DFT results

crystal & symmetry & theory & result \\
\hline
LaAl & Pm-3m & PET-OMAD-S (machine-learned potential) & unit-cell volume (2 atoms) 51.94 Å³ \\
LuB$_{2}$C$_{2}$ & No. 140 & PET-MAD-S 1.6 (machine-learned potential) & unit-cell volume 196.8 Å³; number of formula units Z 4; volume per atom 9.838 Å³ \\
Ag₂TaTi & P6̄m2, hexagonal & EAM (force field) & unit-cell volume 70.94 Å³; number of formula units Z 1 \\
ZnSnP$_{2}$ & No. 156 & r2SCAN+rVV10 & unit-cell volume (Z = 1) 81.88 Å³ \\
Ge3HfO8 & Immm & DFT (PBEsol) & unit-cell volume 245.5 Å³; number of formula units Z 2; volume per atom 10.23 Å³ \\
Hf$_{2}$ZrPd$_{4}$Si$_{4}$ & No. 71 & DFT (PBEsol) & unit-cell volume (Z = 2) 345.0 Å³; volume per atom 15.68 Å³ \\
NaSnP & No. 186 & DFT (PBEsol) & unit-cell volume (6 atoms) 150.8 Å³ \\
BaTm$_{2}$ZnO$_{5}$ & No. 62 & DFT (PBEsol) & unit-cell volume (Z = 4) 470.5 Å³ \\
Si2ON2 & Cmc21 & DFT (r2SCAN) & unit-cell volume 237.0 Å³; number of atoms in the cell 20; volume per atom 11.85 Å³ \\
PaHfMoRe3 & P63mc & DFT (r2SCAN) & unit-cell volume 218.8 Å³; number of formula units Z 2 \\
Cs$_{3}$Sn$_{2}$GeBr$_{9}$ & No. 164 & r2SCAN+rVV10 & unit-cell volume 548.1 Å³; number of formula units Z 1; volume per atom 36.54 Å³ \\
LiCo$_{5}$ & No. 189 & DFT (r2SCAN) & unit-cell volume (6 atoms) 64.08 Å³; volume per atom 10.68 Å³ \\
LiIn3AlSnSb3 & Cm & DFT (r2SCAN) & unit-cell volume (18 atoms) 553.0 Å³ \\
SnGeSb$_{4}$Se$_{8}$ & No. 12 & rVV10 & unit-cell volume (28 atoms) 774.1 Å³ \\
In3GaS4 & I-42m & DFT (r2SCAN) & unit-cell volume 393.2 Å³; number of formula units Z 2 \\
BaTlO$_{3}$ & No. 221 & TPSS & unit-cell volume 80.65 Å³; number of formula units Z 1; volume per atom 16.13 Å³ \\